Compound  Space group  Theory  Remark  Result
Cd1 Co1 Se2  No. 8  LDA  -  total magnetic moment 0.00 μB per formula unit
Gd1 Mg2 Pd1  No. 139  PBEsol+SOC  -  magnetic moment 0.00 μB per formula unit
Sb1 Zr3  No. 86  PBEsol  -  magnetic moment 0.00 μB/formula unit
Hg1 Ni7  No. 225  TM  doubtful; another spin order may be lower  net magnetic moment 3.75 μB per formula unit
B1 Co4 U1  No. 191  r²SCAN  -  total magnetization 1.34 μB per formula unit
B4 Fe4 Ni1 Pd1 Pt2  No. 38  PBE  another spin order may be lower  total spin moment 8.78 μB per formula unit
Rh1 Sb1  No. 62  r²SCAN  -  magnetic moment 0.00 μB per formula unit
Na1 O6 Ra3 Sb1  No. 63  r²SCAN  -  total spin moment 0.00 μB per formula unit
O4 Sc1 V2  No. 65  r²SCAN  -  net moment per formula unit 0.00 μB
Au1 Fe4 Pt3  No. 123  r²SCAN  -  magnetic moment 13.9 μB per formula unit
Pt2 Sc1 Si1  No. 63  PBEsol  -  net magnetic moment 0.00 μB per formula unit
Fe1 Mn2 Sn1  No. 123  rMS-RPBEl  other calculations of this phase find no net moment  net magnetic moment 8.30 μB/formula unit
Al2CrO4  Imma  r2SCAN+U+rVV10  -  total magnetic moment per formula unit 0.00 μB
Au1 F4 K1  No. 140  r²SCAN  -  total spin moment 0.00 μB/formula unit
RaY2CoO5  Immm  r2SCAN+U  -  magnetic moment 0.00 μB/formula unit
Co3 Ni1  No. 166  r²SCAN  -  net moment per formula unit 6.05 μB